Simulation summary

crystal, space group, system, functional, remark, result
Ba2GeSe4, P21/m, n-type conduction, HSE06 + spin-orbit coupling, -, 900 K Seebeck coefficient when doped to 1e+18 carriers per cubic centimeter -625 μV/K; 900 K Seebeck coefficient when doped to 1e+19 carriers per cubic centimeter -428 μV/K; 900 K Seebeck coefficient when doped to 1e+20 carriers per cubic centimeter -238 μV/K; 900 K Seebeck coefficient when doped to 1e+21 carriers per cubic centimeter -76 μV/K
elpasolite-type (NH4)2NaGaF6, -, n-type conduction, r2SCAN + spin-orbit coupling, -, 900 K Seebeck coefficient when doped to 1e+18 carriers per cubic centimeter -559 μV/K; 900 K Seebeck coefficient when doped to 1e+19 carriers per cubic centimeter -362 μV/K; 900 K Seebeck coefficient when doped to 1e+20 carriers per cubic centimeter -176 μV/K
K3(CO3)F, R-3c, electrons, r2SCAN + spin-orbit coupling, -, 900 K Seebeck coefficient when doped to 1e+18 carriers per cubic centimeter -567 μV/K; 900 K Seebeck coefficient when doped to 1e+19 carriers per cubic centimeter -370 μV/K; 900 K Seebeck coefficient when doped to 1e+20 carriers per cubic centimeter -183 μV/K
HfTi2Pt4Sb4, I-42m, n-type conduction, r2SCAN + spin-orbit coupling, "The undoped crystal's own electrons and holes change the coefficient by 10 μV/K or more up to 10¹⁹ per cm³ at 900 K, and the second set's often at heavier doping and lower temperature too. Those values hang on the gap, and on giving electrons and holes the same relaxation time. HSE06 gives these bands a gap of 1.36 eV", 900 K Seebeck coefficient when doped to 1e+18 carriers per cubic centimeter -196 μV/K; 900 K Seebeck coefficient when doped to 1e+19 carriers per cubic centimeter -512 μV/K; 900 K Seebeck coefficient when doped to 1e+20 carriers per cubic centimeter -343 μV/K; 900 K Seebeck coefficient when doped to 1e+21 carriers per cubic centimeter -168 μV/K
Ba5As2OS, Cmc21, mobile holes (h⁺), HSE06 + spin-orbit coupling, -, 900 K Seebeck coefficient when doped to 1e+18 carriers per cubic centimeter 562 μV/K; 900 K Seebeck coefficient when doped to 1e+19 carriers per cubic centimeter 371 μV/K; 900 K Seebeck coefficient when doped to 1e+20 carriers per cubic centimeter 186 μV/K; 900 K Seebeck coefficient when doped to 1e+21 carriers per cubic centimeter 71 μV/K
rubidium hexachlorostannate(IV), Fm-3m, mobile holes (h⁺), HSE06 + spin-orbit coupling, -, 900 K Seebeck coefficient when doped to 1e+18 carriers per cubic centimeter 824 μV/K; 900 K Seebeck coefficient when doped to 1e+19 carriers per cubic centimeter 625 μV/K; 900 K Seebeck coefficient when doped to 1e+20 carriers per cubic centimeter 427 μV/K; 900 K Seebeck coefficient when doped to 1e+21 carriers per cubic centimeter 230 μV/K
TaSbF10, P-1, n-type conduction, HSE06 + spin-orbit coupling, -, 900 K Seebeck coefficient when doped to 1e+18 carriers per cubic centimeter -661 μV/K; 900 K Seebeck coefficient when doped to 1e+19 carriers per cubic centimeter -463 μV/K; 900 K Seebeck coefficient when doped to 1e+20 carriers per cubic centimeter -268 μV/K; 900 K Seebeck coefficient when doped to 1e+21 carriers per cubic centimeter -90 μV/K
CaZn3(CO3)4, R32, n-type conduction, HSE06 + spin-orbit coupling, -, 900 K Seebeck coefficient when doped to 1e+18 carriers per cubic centimeter -704 μV/K; 900 K Seebeck coefficient when doped to 1e+19 carriers per cubic centimeter -506 μV/K; 900 K Seebeck coefficient when doped to 1e+20 carriers per cubic centimeter -310 μV/K; 900 K Seebeck coefficient when doped to 1e+21 carriers per cubic centimeter -132 μV/K
K3BP2, C2/c, n-type conduction, r2SCAN + spin-orbit coupling, -, 900 K Seebeck coefficient when doped to 1e+18 carriers per cubic centimeter -678 μV/K; 900 K Seebeck coefficient when doped to 1e+19 carriers per cubic centimeter -480 μV/K; 900 K Seebeck coefficient when doped to 1e+20 carriers per cubic centimeter -284 μV/K
Ba2InAsS5, Cmc21, mobile holes (h⁺), HSE06 + spin-orbit coupling, -, 900 K Seebeck coefficient when doped to 1e+18 carriers per cubic centimeter 690 μV/K; 900 K Seebeck coefficient when doped to 1e+19 carriers per cubic centimeter 492 μV/K; 900 K Seebeck coefficient when doped to 1e+20 carriers per cubic centimeter 293 μV/K; 900 K Seebeck coefficient when doped to 1e+21 carriers per cubic centimeter 101 μV/K
BeCdSn2As4, I-42m, mobile holes (h⁺), r2SCAN + spin-orbit coupling, "The undoped crystal's own electrons and holes change the coefficient by 10 μV/K or more up to 10¹⁹ per cm³ at 600 K and up to 10²⁰ at 900 K, and the second set's often at heavier doping and lower temperature too. Those values, of which some even have their sign reversed, hang on the gap, and on giving electrons and holes the same relaxation time. r2SCAN usually makes a gap too narrow. HSE06 gives these bands a gap of 0.60 eV", 900 K Seebeck coefficient when doped to 1e+18 carriers per cubic centimeter -120 μV/K; 900 K Seebeck coefficient when doped to 1e+19 carriers per cubic centimeter 36 μV/K; 900 K Seebeck coefficient when doped to 1e+20 carriers per cubic centimeter 244 μV/K; 900 K Seebeck coefficient when doped to 1e+21 carriers per cubic centimeter 111 μV/K
K3ScSi2O7, P63/mmc, electrons, r2SCAN + spin-orbit coupling, -, 900 K Seebeck coefficient when doped to 1e+18 carriers per cubic centimeter -577 μV/K; 900 K Seebeck coefficient when doped to 1e+19 carriers per cubic centimeter -380 μV/K; 900 K Seebeck coefficient when doped to 1e+20 carriers per cubic centimeter -191 μV/K; 900 K Seebeck coefficient when doped to 1e+21 carriers per cubic centimeter -53 μV/K
ZnGeO3, Pnma, holes, r2SCAN + spin-orbit coupling, -, 900 K Seebeck coefficient when doped to 1e+18 carriers per cubic centimeter 852 μV/K; 900 K Seebeck coefficient when doped to 1e+19 carriers per cubic centimeter 654 μV/K; 900 K Seebeck coefficient when doped to 1e+20 carriers per cubic centimeter 456 μV/K; 900 K Seebeck coefficient when doped to 1e+21 carriers per cubic centimeter 259 μV/K
Ca3Rh8B6, Fmmm, mobile holes (h⁺), r2SCAN + spin-orbit coupling, "The undoped crystal's own electrons and holes change the coefficient by 10 μV/K or more up to 10²¹ per cm³ at 300 K, up to 10²¹ at 600 K and up to 10²¹ at 900 K, and the second set's often at heavier doping and lower temperature too. Those values, of which some even have their sign reversed, hang on the overlap, and on giving electrons and holes the same relaxation time. r2SCAN can close a real gap", 900 K Seebeck coefficient when doped to 1e+18 carriers per cubic centimeter -1 μV/K; 900 K Seebeck coefficient when doped to 1e+19 carriers per cubic centimeter -1 μV/K; 900 K Seebeck coefficient when doped to 1e+20 carriers per cubic centimeter -1 μV/K; 900 K Seebeck coefficient when doped to 1e+21 carriers per cubic centimeter -4 μV/K
scandium sesquitelluride, P21/m, n-type conduction, r2SCAN + spin-orbit coupling, "The undoped crystal's own electrons and holes change the coefficient by 10 μV/K or more up to 10¹⁸ per cm³ at 300 K, up to 10¹⁹ at 600 K and up to 10²⁰ at 900 K, and the second set's often at heavier doping and lower temperature too. Those values, of which some even have their sign reversed, hang on the gap, and on giving electrons and holes the same relaxation time. r2SCAN usually makes a gap too narrow. HSE06 gives these bands a gap of 0.56 eV", 900 K Seebeck coefficient when doped to 1e+18 carriers per cubic centimeter 45 μV/K; 900 K Seebeck coefficient when doped to 1e+19 carriers per cubic centimeter 10 μV/K; 900 K Seebeck coefficient when doped to 1e+20 carriers per cubic centimeter -213 μV/K; 900 K Seebeck coefficient when doped to 1e+21 carriers per cubic centimeter -134 μV/K
triclinic calcium arsenate fluoride apatite, -, mobile holes (h⁺), r2SCAN + spin-orbit coupling, "The holes are so heavy that they may hop rather than move in bands, which the calculation assumes", 900 K Seebeck coefficient when doped to 1e+18 carriers per cubic centimeter 869 μV/K; 900 K Seebeck coefficient when doped to 1e+19 carriers per cubic centimeter 670 μV/K; 900 K Seebeck coefficient when doped to 1e+20 carriers per cubic centimeter 472 μV/K; 900 K Seebeck coefficient when doped to 1e+21 carriers per cubic centimeter 273 μV/K
HoB2C2, P4/mbm, n-type conduction, hybrid DFT (HSE06), -, 900 K Seebeck coefficient when doped to 1e+18 carriers per cubic centimeter -12 μV/K; 900 K Seebeck coefficient when doped to 1e+19 carriers per cubic centimeter -12 μV/K; 900 K Seebeck coefficient when doped to 1e+20 carriers per cubic centimeter -12 μV/K; 900 K Seebeck coefficient when doped to 1e+21 carriers per cubic centimeter -11 μV/K
CaIn2F8, C2/m, n-type conduction, HSE06 + spin-orbit coupling, -, 900 K Seebeck coefficient when doped to 1e+18 carriers per cubic centimeter -566 μV/K; 900 K Seebeck coefficient when doped to 1e+19 carriers per cubic centimeter -369 μV/K; 900 K Seebeck coefficient when doped to 1e+20 carriers per cubic centimeter -182 μV/K
BaAg2SiTe2Se2, C2, mobile holes (h⁺), HSE06 + spin-orbit coupling, -, 900 K Seebeck coefficient when doped to 1e+18 carriers per cubic centimeter 500 μV/K; 900 K Seebeck coefficient when doped to 1e+19 carriers per cubic centimeter 313 μV/K; 900 K Seebeck coefficient when doped to 1e+20 carriers per cubic centimeter 138 μV/K
sodium hydrogen phosphoramidate, P63, mobile holes (h⁺), HSE06 + spin-orbit coupling, "The holes are so heavy that they may hop rather than move in bands, which the calculation assumes", 900 K Seebeck coefficient when doped to 1e+18 carriers per cubic centimeter 849 μV/K; 900 K Seebeck coefficient when doped to 1e+19 carriers per cubic centimeter 651 μV/K; 900 K Seebeck coefficient when doped to 1e+20 carriers per cubic centimeter 452 μV/K; 900 K Seebeck coefficient when doped to 1e+21 carriers per cubic centimeter 251 μV/K
RbAlSiO4, Pna21, holes, HSE06 + spin-orbit coupling, -, 900 K Seebeck coefficient when doped to 1e+18 carriers per cubic centimeter 809 μV/K; 900 K Seebeck coefficient when doped to 1e+19 carriers per cubic centimeter 611 μV/K; 900 K Seebeck coefficient when doped to 1e+20 carriers per cubic centimeter 412 μV/K; 900 K Seebeck coefficient when doped to 1e+21 carriers per cubic centimeter 215 μV/K
Ag3SbSe4, I-42m, electrons, r2SCAN + spin-orbit coupling, "The undoped crystal's own electrons and holes change the coefficient by 10 μV/K or more up to 10¹⁸ per cm³ at 300 K, up to 10¹⁹ at 600 K and up to 10²⁰ at 900 K, and the second set's often at heavier doping and lower temperature too. Those values hang on the gap, and on giving electrons and holes the same relaxation time. r2SCAN can close a real gap. HSE06 gives these bands a gap of 0.45 eV", 900 K Seebeck coefficient when doped to 1e+18 carriers per cubic centimeter -38 μV/K; 900 K Seebeck coefficient when doped to 1e+19 carriers per cubic centimeter -63 μV/K; 900 K Seebeck coefficient when doped to 1e+20 carriers per cubic centimeter -141 μV/K
pyrite-type palladium diarsenide, -, n-type conduction, HSE06 + spin-orbit coupling, -, 900 K Seebeck coefficient when doped to 1e+18 carriers per cubic centimeter 30 μV/K; 900 K Seebeck coefficient when doped to 1e+19 carriers per cubic centimeter 29 μV/K; 900 K Seebeck coefficient when doped to 1e+20 carriers per cubic centimeter 21 μV/K; 900 K Seebeck coefficient when doped to 1e+21 carriers per cubic centimeter -47 μV/K
sodium sulfhydrate, P21/m, n-type conduction, r2SCAN + spin-orbit coupling, -, 900 K Seebeck coefficient when doped to 1e+18 carriers per cubic centimeter -570 μV/K; 900 K Seebeck coefficient when doped to 1e+19 carriers per cubic centimeter -375 μV/K; 900 K Seebeck coefficient when doped to 1e+20 carriers per cubic centimeter -202 μV/K; 900 K Seebeck coefficient when doped to 1e+21 carriers per cubic centimeter -79 μV/K